Computed values

According to DFT (r2SCAN), LaZn6Ga2 (P4/mmm) has an electric field gradient V_zz at La of 5.17 ×10²¹ V/m², a η of the EFG at La of 0.00, a magnitude of e²qQ/h at the La site of 25.8 MHz, a highest La NQR frequency of 5.52 MHz, an electric field gradient V_zz at Ga of 4.79 ×10²¹ V/m² and a η of the EFG at Ga of 0.00.

At the r2SCAN+rVV10 level, BaLa5Sb6 (C2/m) shows an electric field gradient V_zz at Ba of 0.37 ×10²¹ V/m², a η of the EFG at Ba of 0.45, a magnitude of e²qQ/h at the Ba site of 2.09 MHz and a highest Ba NQR frequency of 1.08 MHz.

At the r2SCAN+rVV10 level, Ba2AgSb2 (C2/m) shows an electric field gradient V_zz at Ag of 15.4 ×10²¹ V/m² and a η of the EFG at Ag of 0.29.

At the DFT (r2SCAN) level, LaScPd2Ge2 (P-3m1) shows an electric field gradient V_zz at Ge of 7.67 ×10²¹ V/m², a η of the EFG at Ge of 0.00, a magnitude of e²qQ/h at the Ge site of 36.3 MHz and a highest Ge NQR frequency of 6.06 MHz.

At the r2SCAN+rVV10 level, SrAg2Se2 (P-3m1) shows an electric field gradient V_zz at Se of 2.36 ×10²¹ V/m² and a η of the EFG at Se of 0.00.

According to DFT (r2SCAN), Cs2AmO4 (I4/mmm) has an electric field gradient V_zz at Cs of 0.168 ×10²¹ V/m², a η of the EFG at Cs of 0.96, a magnitude of e²qQ/h at the Cs site of 0.014 MHz and a highest Cs NQR frequency of 0.003 MHz.

According to DFT (r2SCAN), Sc4CoGe8 (Pmm2) has an electric field gradient V_zz at Co of 0.59 ×10²¹ V/m², a η of the EFG at Co of 0.61, a magnitude of e²qQ/h at the Co site of 6.02 MHz and a highest Co NQR frequency of 1.24 MHz.

At the DFT (r2SCAN) level, Ba2(CN2)F2 (P-3m1) shows an electric field gradient V_zz at N of 1.25 ×10²¹ V/m², a η of the EFG at N of 0.00, a magnitude of e²qQ/h at the N site of 0.616 MHz, a highest N NQR frequency of 0.462 MHz, an electric field gradient V_zz at F of -0.157 ×10²¹ V/m² and a η of the EFG at F of 0.00.

According to r2SCAN+rVV10, SrHfTe3 (C2/m) has an electric field gradient V_zz at Hf of -4.89 ×10²¹ V/m², a η of the EFG at Hf of 0.64, a magnitude of e²qQ/h at the Hf site of 399 MHz and a highest Hf NQR frequency of 81.7 MHz.

At the DFT (r2SCAN) level, Ta5W (Cmmm) shows an electric field gradient V_zz at W of -1.97 ×10²¹ V/m² and a η of the EFG at W of 0.77.

At the r2SCAN+U level, AcMo(PO4)2 (P-3) shows an electric field gradient V_zz at P of -0.63 ×10²¹ V/m² and a η of the EFG at P of 0.00.

At the r2SCAN+rVV10 level, C10H10N5O6V (P-1) shows an electric field gradient V_zz at V of -7.55 ×10²¹ V/m², a η of the EFG at V of 0.67, a magnitude of e²qQ/h at the V site of 9.49 MHz and a highest V NQR frequency of 1.94 MHz.

According to r2SCAN+rVV10, Ba3FeUSe6 (R-3c) has an electric field gradient V_zz at Se of 5.90 ×10²¹ V/m² and a η of the EFG at Se of 0.49.

At the DFT (r2SCAN) level, MgPtZn3 (Cmcm) shows an electric field gradient V_zz at Mg of -2.09 ×10²¹ V/m², a η of the EFG at Mg of 0.46, a magnitude of e²qQ/h at the Mg site of 10.1 MHz and a highest Mg NQR frequency of 2.91 MHz.

At the DFT (r2SCAN) level, Ba5Pt2Ag (I4/mcm) shows an electric field gradient V_zz at Ag of -5.12 ×10²¹ V/m² and a η of the EFG at Ag of 0.00.

According to DFT (r2SCAN), Fr2KAmF6 (Fm-3m) has an electric field gradient V_zz at Fr of 0.13 ×10²¹ V/m², a η of the EFG at Fr of 0.00, an electric field gradient V_zz at K of -0.44 ×10²¹ V/m², a η of the EFG at K of 0.00, a magnitude of e²qQ/h at the K site of 0.639 MHz and a highest K NQR frequency of 0.320 MHz.

At the DFT (r2SCAN) level, Ca8CuN2 (C2/m) shows an electric field gradient V_zz at Cu of -2.25 ×10²¹ V/m², a η of the EFG at Cu of 0.68, a magnitude of e²qQ/h at the Cu site of 12.0 MHz, a highest Cu NQR frequency of 6.42 MHz, an electric field gradient V_zz at N of -0.95 ×10²¹ V/m² and a η of the EFG at N of 0.32.

At the r2SCAN+rVV10 level, C3H10N2TeZn (Pbcm) shows an electric field gradient V_zz at N of -6.54 ×10²¹ V/m², a η of the EFG at N of 0.38, a magnitude of e²qQ/h at the N site of 3.23 MHz, a highest N NQR frequency of 2.73 MHz, an electric field gradient V_zz at Zn of 2.32 ×10²¹ V/m² and a η of the EFG at Zn of 0.43.

At the r2SCAN+U level, copper cobaltite (I41/amd) shows an electric field gradient V_zz at Cu of -20.5 ×10²¹ V/m², a η of the EFG at Cu of 0.04, a magnitude of e²qQ/h at the Cu site of 109 MHz, a highest Cu NQR frequency of 54.4 MHz, an electric field gradient V_zz at Co of 1.37 ×10²¹ V/m² and a η of the EFG at Co of 0.12.

At the r2SCAN+U level, CoFe3V2(PO4)6 (P1) shows an electric field gradient V_zz at Co of -17.2 ×10²¹ V/m², a η of the EFG at Co of 0.85, a magnitude of e²qQ/h at the Co site of 174 MHz and a highest Co NQR frequency of 34.5 MHz.

At the DFT (r2SCAN) level, PdCu2Au2Zn2 (C2/m) shows an electric field gradient V_zz at Pd of -5.62 ×10²¹ V/m², a η of the EFG at Pd of 0.36, a magnitude of e²qQ/h at the Pd site of 89.6 MHz, a highest Pd NQR frequency of 26.2 MHz, an electric field gradient V_zz at Cu of 2.15 ×10²¹ V/m² and a η of the EFG at Cu of 0.19.

According to r2SCAN+U, CuHfF6 (I4/mmm) has an electric field gradient V_zz at Cu of 32.2 ×10²¹ V/m², a η of the EFG at Cu of 0.00, a magnitude of e²qQ/h at the Cu site of 171 MHz, a highest Cu NQR frequency of 85.5 MHz, an electric field gradient V_zz at Hf of 12.6 ×10²¹ V/m² and a η of the EFG at Hf of 0.00.

At the r2SCAN+U level, MgFeSnO4 (Imma) shows an electric field gradient V_zz at Mg of 0.39 ×10²¹ V/m², a η of the EFG at Mg of 0.49, a magnitude of e²qQ/h at the Mg site of 1.86 MHz, a highest Mg NQR frequency of 0.534 MHz, an electric field gradient V_zz at Fe of 18.4 ×10²¹ V/m² and a η of the EFG at Fe of 0.46.

According to DFT (r2SCAN), CuCo5S8 (F-43m) has an electric field gradient V_zz at Cu of 0.00 ×10²¹ V/m².